{"formula": "NiRh3", "sg": "I4/mmm, tetragonal", "xc": "r2SCAN meta-GGA", "real relative permittivity (n² − k²) at 633 nm": -36, "absorptive part ε_2 of the complex permittivity for 633 nm light": 36}
{"formula": "Mg2Ga13", "sg": "R-3m", "xc": "r2SCAN meta-GGA", "interband imaginary permittivity ε″ at 0.5 eV": 120, "interband imaginary permittivity ε″ at 0.75 eV": 76, "interband imaginary permittivity ε″ at 1 eV": 77, "interband imaginary permittivity ε″ at 1.25 eV": 58, "interband imaginary permittivity ε″ at 1.5 eV": 48, "interband imaginary permittivity ε″ at 2 eV": 44}
{"formula": "alpha-niobium dioxide", "sg": "I4_1/a, tetragonal", "lab value": "bulk modulus 235.8 GPa (tetragonal, 298 K, adiabatic, Hill average from single-crystal constants, ultrasonic pulse)", "xc": "DFT (PBE)", "compression modulus [GPa]": 212}
{"formula": "CsBaAs3", "sg": "C2/m, monoclinic", "xc": "r2SCAN+rVV10 shifted to the HSE06 gap", "n_∞": 2.77, "clamped-ion dielectric permittivity ε(∞)": 7.67, "optical constant n at 589 nm": 2.99, "static electronic birefringence": 0.355, "birefringence (λ = 589 nm)": 0.579, "direct absorption onset at α = 1 μm⁻¹ [eV]": 1.22}
{"formula": "Ag2SnF8", "sg": "C2/m, monoclinic", "xc": "r2SCAN and HSE06", "clamped-ion dielectric permittivity ε(∞)": 2.72, "lattice contribution to the permittivity ε_latt": 4.05, "refractive index (RI)": 1.65, "double refraction": 0.222, "normal-incidence reflectivity from ε_∞": 0.060, "clamped-ion polarisability [Å³ per formula unit]": 13.4}
{"formula": "amorphous Ge21As9Se70", "xc": "r2SCAN+rVV10", "remark": "a learned potential made the glass", "vibrational specific heat (harmonic, T = 100 K) [J/g·K]": 0.218, "vibrational specific heat (harmonic, T = 150 K) [J/g·K]": 0.262, "vibrational specific heat (harmonic, T = 200 K) [J/g·K]": 0.285, "vibrational specific heat (harmonic, T = 250 K) [J/g·K]": 0.297, "vibrational specific heat (harmonic, T = 300 K) [J/g·K]": 0.304, "vibrational specific heat (harmonic, T = 400 K) [J/g·K]": 0.312}
{"formula": "vanadium monocarbide (VC)", "sg": "P-6m2, hexagonal", "xc": "HSE06 hybrid DFT", "transverse elastic wave velocity in the polycrystal [km s⁻¹]": 5.615, "Θ_D (elastic) [K]": 890.1}
{"formula": "SrLa2Pt", "sg": "R-3m", "xc": "r2SCAN meta-GGA", "Sr-projected spin moment magnitude from a calculation with spin-orbit coupling [μ_B]": 0.16, "total m_s (with SOC) [μB per formula unit]": 0.43}
{"formula": "Ti3Nb2Zn3", "sg": "Immm, orthorhombic", "xc": "r2SCAN meta-GGA", "average volume of titanium atoms by Bader partitioning [Å3]": 12.3, "average volume of niobium atoms by Bader partitioning [Å3]": 18.5, "average volume of zinc atoms by Bader partitioning [Å3]": 18.5}
{"formula": "GaAl7N8", "sg": "Cm, monoclinic", "case": "vacant aluminum site (Va_{Al}), 4b (0.33 0.25 0.17), allowed μ_i giving the lowest defect E_form", "xc": "r2SCAN with HSE06 band edges", "remark": "further charges may be stable", "formation energy in the -2 charge state with the Fermi level at the valence band maximum [eV]": 11.86, "formation energy in the -3 charge state with the Fermi level at the valence band maximum [eV]": 15.07}
{"formula": "V5Cr", "sg": "Cmmm, orthorhombic", "xc": "r2SCAN meta-GGA", "bare conduction-electron plasma energy E_p [eV]": 6.26, "minimum principal-axis bare plasma energy ħω_p,min [eV]": 5.87, "lowest volume plasmon energy E_p [eV]": 10.53, "opaque-surface solar absorptance α_sol [%]": 37, "T_vis of a 10 nm film [%]": 18, "width of the hyperbolic frequency range [eV]": 0.00}
{"formula": "Cr4Mn2Al3C3", "sg": "C2/c, monoclinic", "xc": "r2SCAN meta-GGA", "EFG tensor eigenvalue V_zz for Mn [×10²¹ V/m²]": 1.05, "Mn-site field-gradient asymmetry parameter": 0.69, "abs(C_Q) for Mn [MHz]": 8.41, "highest nuclear quadrupole resonance frequency of manganese [MHz]": 2.34}